First-principles data

Q: What does r²SCAN give for Ti6Ni3AgAl2 [I4mm, no. 107] (remark: doubtful: the cells may be in different spin or electronic states, so their differences needn't come from the stated change)?
A: The mixing energy relative to Ti3Ni2Al and Ti3Ag2Al in the P4/mmm structure is 47.70 meV/atom.